| Compound | Method | Result |
|---|---|---|
| trigonal PtSe2(0001)/tetragonal NbP(001) stack, lattice match 3 | r2SCAN+rVV10 | shortest interatomic distance across the interface 2.64 angstrom |
| hexagonal Co(0001)/trigonal AlPO4(0001) stack | r2SCAN+rVV10 | shortest interatomic distance across the interface 2.04 angstrom; dipole potential step across the interface -0.960 eV |
| P6/mmm YB2(11-20) on P4/nmm BiOF(001) | r2SCAN+rVV10 | shortest interatomic distance across the interface 2.19 angstrom |
| Pnma MoGe2(001) on F-43m ScAuSn(110) | r2SCAN+rVV10 | shortest interatomic distance across the interface 2.58 angstrom; dipole potential step across the interface -0.02 eV |
| cubic LaRu2(100)/cubic ZnS(100) stack, lattice match 2 | r2SCAN+rVV10 | shortest interatomic distance across the interface 2.37 angstrom; dipole potential step across the interface -3.58 eV |
| tetragonal Ta2B(001)/cubic BeTe(100) stack | r2SCAN+rVV10 | shortest interatomic distance across the interface 2.05 angstrom; dipole potential step across the interface -0.523 eV |
| rhombohedral PtCoO2(0001)/hexagonal AlN(11-20) stack | r2SCAN+rVV10 | shortest interatomic distance across the interface 2.09 angstrom; dipole potential step across the interface 0.21 eV |
| P6/mmm NdGa2(0001) on Pca21 ZrO2(100) | r2SCAN+rVV10 | shortest interatomic distance across the interface 2.24 angstrom; dipole potential step across the interface -0.39 eV |
| orthorhombic Ni2Si(100)/cubic ScN(100) stack | r2SCAN+rVV10 | shortest interatomic distance across the interface 1.89 angstrom; dipole potential step across the interface 1.16 eV |
| cubic TaN(100)/cubic BeS(100) stack | r2SCAN+rVV10 | shortest interatomic distance across the interface 1.61 angstrom; dipole potential step across the interface -0.914 eV |
| cubic Al(111)/trigonal Ba5Ta4O15(0001) stack | r2SCAN+rVV10 | shortest interatomic distance across the interface 1.91 angstrom; dipole potential step across the interface 2.26 eV |
| Cmcm TiSi2(021) on Pnma SnS(100) | r2SCAN+rVV10 | shortest interatomic distance across the interface 2.56 angstrom; dipole potential step across the interface 0.65 eV |
| cubic Ir(110)/tetragonal SnO2(110) stack, lattice match 2 | r2SCAN+rVV10 | shortest interatomic distance across the interface 2.05 angstrom; dipole potential step across the interface -1.33 eV |
| cubic Ir(111)/tetragonal AgAlSe2(101) stack | r2SCAN+rVV10 | shortest interatomic distance across the interface 2.36 angstrom; dipole potential step across the interface 0.732 eV |
| orthorhombic YGe3(010)/cubic BeSe(110) stack | r2SCAN+rVV10 | shortest interatomic distance across the interface 2.77 angstrom; dipole potential step across the interface -1.11 eV |
| tetragonal YSi2(101)/hexagonal GaN(11-20) stack | r2SCAN+rVV10 | shortest interatomic distance across the interface 1.79 angstrom; dipole potential step across the interface -0.599 eV |